Compound	Space group	Case	Theory	Remark	Result	measured
tetragonal Cu2S4SnZn	#111	-2.4% biaxial strain in the (001) plane	PBEsol	-	lowest zone-center optical phonon frequency (negative if imaginary) 64.24 cm-1	-
Ga2Al2B3P7	Imm2	-	SevenNet-0 (machine-learned potential)	-	lowest zone-center optical phonon frequency (negative if imaginary) 58.93 cm-1	-
tetragonal CdLi2Se4Si	#82	-0.8% uniaxial strain along [100]	PET-OMat-S (machine-learned potential)	-	lowest zone-center optical phonon frequency (negative if imaginary) 58.97 cm-1	-
rhombohedral Ba2BiI	#166	-	r²SCAN	-	lowest zone-center optical phonon frequency (negative if imaginary) 50.66 cm-1; mean κ_lat (T = 300 K) 1.095 W/(m·K); κL perpendicular to c at room temperature 1.295 W/(m·K); lattice thermal conductivity parallel to c (300 K) 0.696 W/(m·K); mean phonon thermal conductivity κph at room temperature, excluding phonon-isotope scattering 1.096 W/(m·K)	-
triclinic O2S	#1	at 0.5 GPa	rVV10	-	lowest zone-center optical phonon frequency (negative if imaginary) 58.89 cm-1	-
LiNbO3-type MgO3Ti	-	-	r²SCAN	-	lowest zone-center optical phonon frequency (negative if imaginary) 253.4 cm-1; mean κ_lat (T = 300 K) 12.98 W/(m·K); κL perpendicular to c at room temperature 13.06 W/(m·K); lattice thermal conductivity parallel to c (300 K) 12.83 W/(m·K); mean phonon thermal conductivity κph at room temperature, excluding phonon-isotope scattering 13.14 W/(m·K)	MgO3Ti (R-3): thermal conductivity 6.7 W/(m K) (ceramic, 298 K, 1.7% porosity)
tetragonal BeGe2MgP4	#82	-	PET-OMAD-S (machine-learned potential)	-	lowest zone-center optical phonon frequency (negative if imaginary) 110.1 cm-1	-
orthorhombic Cr2V3W7	#71	+1.2% biaxial strain in the (100) plane	PBEsol	-	lowest zone-center optical phonon frequency (negative if imaginary) 119.3 cm-1	-
tetragonal Cl4Cs2Yb	#139	-0.75% biaxial strain in the (001) plane	r²SCAN	-	lowest zone-center optical phonon frequency (negative if imaginary) 39.60 cm-1	-
orthorhombic CsZn2	#74	-	LDA	-	lowest zone-center optical phonon frequency (negative if imaginary) -41.64 cm-1	-
orthorhombic As4BIn4P	#44	-	r²SCAN	-	lowest zone-center optical phonon frequency (negative if imaginary) -158.4 cm-1	-
4H-ZnS	P63mc	at 7.5 GPa	PBEsol	-	lowest zone-center optical phonon frequency (negative if imaginary) 44.19 cm-1; mean κ_lat (T = 300 K) 30.33 W/(m·K); κL perpendicular to c at room temperature 31.04 W/(m·K); lattice thermal conductivity parallel to c (300 K) 28.92 W/(m·K); mean phonon thermal conductivity κph at room temperature, excluding phonon-isotope scattering 35.01 W/(m·K)	ZnS (cubic, F-43m): thermal conductivity 27 W/(m K) (single crystal, undoped); ZnS (wurtzite, P63mc) at ambient pressure: thermal conductivity 27 W/(m K) (in the basal plane); ZnS (zincblende, F-43m) at ambient pressure: thermal conductivity 26 W/(m K) (300 K)
δ-GaSe	-	+1% uniaxial strain along [11-20]	r²SCAN+D3(BJ)	-	lowest zone-center optical phonon frequency (negative if imaginary) 12.14 cm-1	-
monoclinic CdSSeZn	#8	+0.5% biaxial strain in the (001) plane	r²SCAN	-	lowest zone-center optical phonon frequency (negative if imaginary) 41.92 cm-1; mean electronic dielectric constant ε∞ 5.888; polarization-averaged long-wavelength refractive index 2.426	-
rhombohedral Al5AsSb4	#160	-	PBEsol	-	lowest zone-center optical phonon frequency (negative if imaginary) 37.24 cm-1; mean κ_lat (T = 300 K) 26.04 W/(m·K); κL perpendicular to c at room temperature 28.21 W/(m·K); mean phonon thermal conductivity κph at room temperature, excluding phonon-isotope scattering 26.45 W/(m·K)	-
trigonal Cd4Mg2Se5Te	#156	at 0.5 GPa	PBEsol	-	lowest zone-center optical phonon frequency (negative if imaginary) 20.06 cm-1	-
trigonal Au2F6Ti	#162	-	r²SCAN	-	lowest zone-center optical phonon frequency (negative if imaginary) -26.52 cm-1	-
tetragonal GaGeV4	#123	+2% biaxial strain in the (001) plane	HSE06	-	lowest zone-center optical phonon frequency (negative if imaginary) 129.3 cm-1	-
monoclinic Mo4S5Se3	#6	-	rVV10	-	lowest zone-center optical phonon frequency (negative if imaginary) 28.09 cm-1	-
cubic FeOSc3	#221	-0.5% biaxial strain in the (111) plane	r²SCAN	-	lowest zone-center optical phonon frequency (negative if imaginary) 123.8 cm-1	-
tetragonal Co3Fe5NiPd	#99	-	r²SCAN	doubtful: it relaxed to a cell whose proportions differ from the given one's by over 8%	lowest zone-center optical phonon frequency (negative if imaginary) 75.70 cm-1	-
trigonal Cd4Hg2STe5	#156	+2% biaxial strain in the (0001) plane, other dimensions held	PBEsol	-	lowest zone-center optical phonon frequency (negative if imaginary) 15.01 cm-1	-
PdAl	Pmmn	on the lattice of NiAl	PET-OMat-S (machine-learned potential)	-	lowest zone-center optical phonon frequency (negative if imaginary) 115.3 cm-1	-
CdHg5S4Te2	P3m1	-	Stillinger-Weber (force field)	-	lowest zone-center optical phonon frequency (negative if imaginary) 23.40 cm-1	-